Calculated properties

Formula; Symmetry; Case; Functional; First-inflection energy of the phosphorus K absorption edge with the HSE06 hybrid functional [eV]; P K-edge first-peak energy (HSE06) [eV]; X-ray absorption cross-section at the first maximum of the phosphorus K edge calculated with HSE06 [Mb]; HSE06 P K-edge XANES main peak position [eV]
Li2CeP2; P-3m1; element: P, hole: whole; HSE06, with a whole hole; 2140.0; 2143.9; 0.12; 2147.9